delta-GaSe; r²SCAN+D3(BJ); cell volume (16 atoms): 393.0 Å³
MnNi5Al in P4/mmm; DFT-PBEsol (remark: not the ground state); cell volume (7 atoms): 82.32 Å³
InGa3As4 in P-43m; r²SCAN+rVV10; cell volume: 190.8 Å³; number of formula units Z: 1
BiSbSe3 in R3m; DFT (LDA); cell volume (hexagonal axes): 402.6 Å³; number of formula units Z: 3
diamond cubic Sn; DFT-r2SCAN; cell volume (8 atoms): 282.1 Å³
AgIn<sub>3</sub>As<sub>2</sub>Se<sub>2</sub> in P-4m2; rMS-RPBEl; cell volume (8 atoms): 232.0 Å³
Ni6ZnP3 in Cmc21; DFT-r2SCAN; cell volume (40 atoms): 472.8 Å³
chalcopyrite AgGaS2 in I-42d; r²SCAN+D4; cell volume: 339.6 Å³; number of formula units Z: 4
Hf5ZrAlGaN2 in Cm; DFT-PBEsol; cell volume: 325.6 Å³; number of atoms in the cell: 20; volume per atom: 16.28 Å³
ScAl<sub>3</sub>N<sub>4</sub> in P-43m; AM05; cell volume: 91.13 Å³; number of formula units Z: 1
Ag<sub>2</sub>Cu in I4/mmm; DFT-PBEsol; cell volume (Z = 2): 89.53 Å³; volume per atom: 14.92 Å³
Na<sub>2</sub>CN<sub>2</sub> in I4/mmm; DFT-r2SCAN; cell volume: 172.4 Å³; number of atoms in the cell: 10
Hf<sub>3</sub>Zr<sub>6</sub>O in Cmc2<sub>1</sub>; DFT-r2SCAN; cell volume: 842.4 Å³; number of formula units Z: 4
Ir<sub>3</sub>Ni<sub>4</sub> in C2/m; DFT-PBEsol; cell volume (14 atoms): 168.4 Å³
Ba<sub>2</sub>(O<sub>2</sub>)F<sub>2</sub> in C2/m; DFT-r2SCAN; cell volume (Z = 2): 216.2 Å³
Be<sub>2</sub>BiBr in P3m1; PBE+D3(BJ); cell volume (4 atoms): 90.94 Å³; volume per atom: 22.74 Å³